First-principles data

monoclinic molybdenum oxytetrafluoride [P2$_{1}$/c, #14] was studied in r²SCAN+rVV10, where its net magnetization equals 0.00 μB/atom.

Within DFT-r2SCAN, BaTiPdAs2 [I-4m2] is found to have a minimum palladium–arsenic bond distance d$_{min}$ of 2.54 Å, a minimum titanium–arsenic bond distance d$_{min}$ of 2.54 Å and a minimum barium–arsenic bond distance d$_{min}$ of 3.48 Å.